First-principles data

According to r²SCAN, spinel CdAl₂O₄ has a calculated density of 5.22 g/cc, an energy above the convex hull of competing phases of 28 meV/atom and a cohesive energy of 5.49 eV/atom.
At the r²SCAN level, Sc₂CoGe₂ (space group C2/m) shows a cell volume per atom of 17.0 Å3/atom.